Calculated properties

With r²SCAN, we obtain for Ba3Pt4As4 in Immm a density of states at the Fermi energy including spin-orbit interaction of 0.38 per eV per atom.
With r²SCAN, we obtain for FeRu2Ir3 in P21/m a density of states at the Fermi energy including spin-orbit interaction of 0.95 per eV per atom and a SOC-corrected cohesive energy of 6.03 eV/atom.
With r²SCAN, we obtain for Sr3Au4Ge4 in Immm a density of states at the Fermi energy including spin-orbit interaction of 0.44 per eV per atom.
With r²SCAN, we obtain for LaGaSn in P3m1 a density of states at the Fermi energy including spin-orbit interaction of 0.03 per eV per atom.
With r²SCAN, we obtain for Th2AlH4 in I4/mcm a density of states at the Fermi energy including spin-orbit interaction of 0.21 per eV per atom.
With r²SCAN, we obtain for BaPdPt2 in R-3m a density of states at the Fermi energy including spin-orbit interaction of 0.62 per eV per atom.
Calculations on V3Te4Se2 in C2/m with r2SCAN+rVV10 yield a density of states at the Fermi energy including spin-orbit interaction of 0.37 per eV per atom.
With r²SCAN, we obtain for Sr3Ir2Ga9 in Immm a density of states at the Fermi energy including spin-orbit interaction of 0.30 per eV per atom.
Calculations on Cu2ZnSnTe2Se2 in C2 with r2SCAN+rVV10 yield a density of states at the Fermi energy including spin-orbit interaction of 0.009 per eV per atom.
Calculations on CsCl-type YTl in Pm-3m with r²SCAN yield a density of states at the Fermi energy including spin-orbit interaction of 0.68 per eV per atom.
With r²SCAN, we obtain for Ti3Au2Zn4 in C2/m a density of states at the Fermi energy including spin-orbit interaction of 0.54 per eV per atom.
With r²SCAN, we obtain for FeCo2Sn3 in Pmma a density of states at the Fermi energy including spin-orbit interaction of 0.53 per eV per atom.
With r²SCAN, we obtain for Nb2V5W4 in P-1 a density of states at the Fermi energy including spin-orbit interaction of 1.01 per eV per atom and a SOC-corrected cohesive energy of 6.03 eV/atom.
Calculations on BiRhTe in P2_1/c with r²SCAN yield a density of states at the Fermi energy including spin-orbit interaction of 0.24 per eV per atom.
Calculations on Hf6FeZn5 in Immm with r²SCAN yield a density of states at the Fermi energy including spin-orbit interaction of 0.50 per eV per atom and a SOC-corrected cohesive energy of 4.22 eV/atom.
Calculations on Ca2Sn2As3 in C2/m with r2SCAN+rVV10 yield a density of states at the Fermi energy including spin-orbit interaction of 0.20 per eV per atom.
Calculations on ScHf2Cu4Ge4 in Immm with r²SCAN yield a density of states at the Fermi energy including spin-orbit interaction of 0.30 per eV per atom.
Calculations on Ti2TaC3 in Pnma with r²SCAN yield a density of states at the Fermi energy including spin-orbit interaction of 0.25 per eV per atom and a SOC-corrected cohesive energy of 7.56 eV/atom.
With r²SCAN, we obtain for Mg2Pt5Sb in Pbam a density of states at the Fermi energy including spin-orbit interaction of 0.43 per eV per atom.
Calculations on Ta2AgAl3 in P6_3/mmc with r²SCAN yield a density of states at the Fermi energy including spin-orbit interaction of 0.17 per eV per atom.
Calculations on Mg2PtAg in Pmmm with r²SCAN yield a density of states at the Fermi energy including spin-orbit interaction of 0.30 per eV per atom.
With r²SCAN, we obtain for MoMnIrSi in F-43m a density of states at the Fermi energy including spin-orbit interaction of 0.28 per eV per atom.
With r²SCAN, we obtain for MnPd4Pt in P2/m a density of states at the Fermi energy including spin-orbit interaction of 1.09 per eV per atom.
Calculations on Hf3Fe8Al in R3m with r²SCAN yield a density of states at the Fermi energy including spin-orbit interaction of 0.44 per eV per atom and a SOC-corrected cohesive energy of 5.11 eV/atom.
Calculations on CuSbAs2 in I-42d with r2SCAN+rVV10 yield a density of states at the Fermi energy including spin-orbit interaction of 0.09 per eV per atom.
Calculations on Cu2Au5Zn5 in C2/m with r²SCAN yield a density of states at the Fermi energy including spin-orbit interaction of 0.25 per eV per atom.
With r²SCAN, we obtain for Ta6Mn5Ru in Immm a density of states at the Fermi energy including spin-orbit interaction of 0.22 per eV per atom and a SOC-corrected cohesive energy of 5.81 eV/atom.
With r²SCAN, we obtain for Sc8FeBi2 in Immm a density of states at the Fermi energy including spin-orbit interaction of 0.74 per eV per atom.
Calculations on ordered HfPdAgIn0.5Al0.5 in P-4m2 with r²SCAN yield a density of states at the Fermi energy including spin-orbit interaction of 0.37 per eV per atom.
With r²SCAN, we obtain for Ta2NiGe in P-1 a density of states at the Fermi energy including spin-orbit interaction of 0.68 per eV per atom.
Calculations on HfAgIn2 in P4/mmm with r²SCAN yield a density of states at the Fermi energy including spin-orbit interaction of 0.32 per eV per atom.
With r²SCAN, we obtain for TaFeSi2 in Immm a density of states at the Fermi energy including spin-orbit interaction of 0.37 per eV per atom and a SOC-corrected cohesive energy of 5.78 eV/atom.